DFT results

r2SCAN+rVV10 predicts that amorphous Si0.47Al0.25Zn0.16La0.12O1.655 (remark: a learned potential made the glass; this method failed its lab check; its conductivities tend to be low) has an Allen–Feldman thermal conductivity κAF at T = 100 K of 0.395 W m-1 K-1, an Allen–Feldman thermal conductivity κAF at T = 150 K of 0.540 W m-1 K-1, an Allen–Feldman thermal conductivity κAF at T = 200 K of 0.642 W m-1 K-1, an Allen–Feldman thermal conductivity κAF at T = 250 K of 0.715 W m-1 K-1, an Allen–Feldman thermal conductivity κAF at T = 400 K of 0.842 W m-1 K-1 and an Allen–Feldman thermal conductivity κAF at T = 500 K of 0.885 W m-1 K-1.
r2SCAN+rVV10 gives Fm-3m Pt(100) on I4/mmm MoSi2(001), fit 3 an ideal work of separation (W_sep) of 5.30 J m⁻², a minimum atom–atom distance between film and substrate of 2.23 angstrom and a work function of the film minus that of the substrate of 1.20 eV.